DFT results

| formula | space group | case | method | cleavage energy Ecl [J/m^2] |
|---|---|---|---|---|
| VSn2S6 | C2/m | sheet, 2 layers | PBE+D3(BJ) | 0.33 |
| ZnGeBr6 | R3, rhombohedral | atomically thin sheet, 2 monolayers | PBE+D3(BJ) | 0.21 |